Crystal & Space group & Theory & Bulk modulus [GPa] & observed \\
\hline
BaMgAg$_2$Al$_2$ & P$\bar{3}$m1 & PET-MAD-S 1.6 (machine-learned potential) & 50 & - \\
VPd$_5$S & P4/mmm & r²SCAN & 159 & - \\
dimorphite (tetraarsenic trisulfide) & Pnma & optB88-vdW & 11 & bulk modulus 17 GPa (dimorphite, isothermal, static compression) \\
FeSn(BO$_3$)$_2$ & R$\bar{3}$ & r2SCAN+U & 162 & - \\
Ti$_3$CN$_2$ & Cm & PBEsol & 258 & - \\
Tl3VSe4 & I-43m & r2SCAN+rVV10 & 28 & - \\
BaB4O7 & Pnma & r²SCAN & 174 & - \\
Ga2IrO6 & P312 & r²SCAN & 204 & - \\
MgScNO & Pbcm & PBEsol & 147 & - \\
ZnThBr$_6$ & C2/m & PET-MAD-S 1.6+D3(BJ) (machine-learned potential) & 16 & - \\
Nb$_3$Fe$_2$Co$_4$Al$_3$ & P$\bar{3}$m1 & PBEsol & 216 & - \\
Y$_3$IrSi$_3$ & C2/m & r²SCAN & 108 & - \\
La$_2$RuAu$_3$Al$_4$ & P$\bar{4}$m2 & r²SCAN & 109 & - \\
Sr$_2$LaTaO$_6$ & R$\bar{3}$ & PBEsol & 128 & - \\
Ti$_3$Pt$_3$GeSi$_2$ & Imm2 & PBEsol & 175 & - \\
CaMgSe$_2$ & C2/m & PBEsol & 44 & - \\